DFT results

crystal, space group, functional, remark, formation energy per atom [eV atom⁻¹]
InMgBr₃, Pnma, r2SCAN+rVV10, doubtful: it includes the strain energy of another functional's geometry, -1.50
NiRhHgMg₃, C2, PET-OMat-S (machine-learned potential), -, -0.24
TlAsF₆, R3̄, r2SCAN, -, -2.34
ZnI₂O₆, P2₁, r2SCAN+U+rVV10, -, -0.72
SnGa₂GeO₇, Cm, HSE06, -, -1.78
TaY₂Te₅, P1̄, r2SCAN+rVV10, -, -1.16
BaSr2Ca2O5, C2/m, r2SCAN+D3(BJ), doubtful: it includes the strain energy of another functional's geometry, -3.04
Mn₂TlRb₃Br₈, P3̄m1, r2SCAN+U+rVV10, -, -1.46